trigonal Rb₃AgHg₂F₉ (P3̄m1) | DFT-r2SCAN | DOS at EF 0.13 per eV per atom
orthorhombic SrCaZnP₂ (Cmc2₁), -1% biaxial strain parallel to (001) | DFT-PBEsol | volume 22 Å³ per atom
monoclinic C₇H₄N₂O₂S₂ (P2₁/c) | r2SCAN+rVV10 shifted to the HSE06 gap | refractive index at 589 nm for light polarized at 27° to a 1.72 | refractive index along the b axis at 589 nm 2.33 | principal refractive index at 589 nm (axis inclined 50° to c) 2.61
cubic TaNiGa (F4̄3m) | DFT-r2SCAN | shear modulus μ 102 GPa | E-modulus 257 GPa
tetragonal Pd₈Te (I4/mmm) | DFT-r2SCAN | average Pd Bader charge -0.06 e | average Te Bader charge 0.48 e
hexagonal Ca₃ZnAl₃Cd₂ (P6̄2m) | TM | DOS near EF (about ±0.2 eV) 0.400 states/eV per atom
orthorhombic SrPdSn (Pnma) | DFT-r2SCAN | maximum ρλ over the transport axes 32.1 ×10⁻¹⁶ Ω m²
hexagonal Y₂InZrN₂ (P6₃/mmc), spin-orbit: if heavy | r2SCAN with the coupling to phonons | Sommerfeld constant from r2SCAN with any spin-orbit coupling correction included 4.59 mJ/(mol K²)
tetragonal Ti₇Ru (I4/mmm) | r2SCAN+SOC | DOS near EF (about ±0.2 eV) 1.563 states/eV per atom
Th2CdZnAs2N2 (R-3m) | r2SCAN+rVV10 | mass per unit volume 8.59 g/cm3 | E_compound − E_competing phases 24 meV atom⁻¹ | energy of cohesion 5.21 eV atom⁻¹
monoclinic CsRbSiTeSeS (C2/m) | r2SCAN with spin–orbit coupling | SOC-induced valence-band spin splitting 0.00 meV | linear-in-k valence-band spin-splitting parameter 0.00 eV Å | conduction-band spin splitting 0.00 meV | linear spin-splitting coefficient of the conduction band 0.00 eV Å
trigonal BaMgAg₂In₂ (P3̄m1) | PET-MAD-S 1.6 (machine-learned potential) | GH 16.81 GPa | VRH Young's modulus 44.98 GPa | elastic stiffness coefficient c11 85.78 GPa | elastic stiffness coefficient c12 42.34 GPa | elastic stiffness coefficient c13 25.48 GPa | elastic stiffness coefficient c33 66.57 GPa